NC–Si–O–Si(O)–H dimers at −1% strain
functional: Quantum ESPRESSO (PBE, equivalent core)
N 1s CLS: -1.26 eV
left-atom Si 2p BE shift: 1.66 eV